With GGA-PBE, we obtain for HgPbTe₂ [P3m1, No. 156] a cell volume V (4 atoms) of 168.8 Å³ and a volume per atom of 42.19 Å³.